First-principles data

| Formula | Space group | Method | Result |
|---|---|---|---|
| junction between AlAsSb (Sb fraction 0.625) and cadmium selenide on ZnTe(110) | - | HSE06 with spin–orbit coupling | ΔEv (AlAs0.375Sb0.625 relative to CdSe) 1.05 eV; computed Eg(AlAs0.375Sb0.625) 1.47 eV; computed Eg(CdSe) 1.38 eV |
| triclinic Mg6Ge9N16 | P1 | DFT (r2SCAN) | calculated density 4.58 g/cm^3; energy relative to competing phases 47 meV atom⁻¹; cohesive energy of the solid 4.47 eV/atom |